CoPd4Pt (space group C2/m)
functional: r²SCAN
energy above hull (E_hull): 23 meV/atom
cohesive energy (E_coh): 4.50 eV atom⁻¹
total DOS at the Fermi energy: 0.84 per eV per atom
band value of the electronic specific heat coefficient: 11.94 mJ/(mol K²)
crystal density: 12.93 g/cm³
formation energy with SOC: -0.035 eV atom⁻¹

SrCaIrSi (space group R3m)
functional: r2SCAN+rVV10
energy above hull (E_hull): 56 meV/atom
cohesive energy (E_coh): 4.75 eV atom⁻¹
total DOS at the Fermi energy: 0.85 per eV per atom
band value of the electronic specific heat coefficient: 7.96 mJ/(mol K²)
crystal density: 4.95 g/cm³
formation energy with SOC: -0.603 eV atom⁻¹

Zr2TiAgC (space group P4/mmm)
functional: r²SCAN
energy above hull (E_hull): 97 meV/atom
cohesive energy (E_coh): 5.72 eV atom⁻¹
total DOS at the Fermi energy: 0.53 per eV per atom
band value of the electronic specific heat coefficient: 6.20 mJ/(mol K²)
crystal density: 6.72 g/cm³

Ti3MoGa (space group C2/m)
functional: r²SCAN
energy above hull (E_hull): 74 meV/atom
cohesive energy (E_coh): 4.77 eV atom⁻¹
total DOS at the Fermi energy: 0.73 per eV per atom
band value of the electronic specific heat coefficient: 8.60 mJ/(mol K²)
crystal density: 6.38 g/cm³